DFT results

AgCuHgSnS4 (I-4), holes
functional: HSE06+SOC
Seebeck coefficient at 900 K and a carrier concentration of 1e+18 cm⁻³: 174 μV/K
Seebeck coefficient at 900 K and a carrier concentration of 1e+19 cm⁻³: 522 μV/K
Seebeck coefficient at 900 K and a carrier concentration of 1e+20 cm⁻³: 338 μV/K
Seebeck coefficient at 900 K and a carrier concentration of 1e+21 cm⁻³: 154 μV/K

Mg$_{2}$SiO$_{4}$ (dimagnesium silicate) (P-3m1), conduction electrons
functional: HSE06+SOC
Seebeck coefficient at 900 K and a carrier concentration of 1e+18 cm⁻³: -524 μV/K
Seebeck coefficient at 900 K and a carrier concentration of 1e+19 cm⁻³: -328 μV/K
Seebeck coefficient at 900 K and a carrier concentration of 1e+20 cm⁻³: -148 μV/K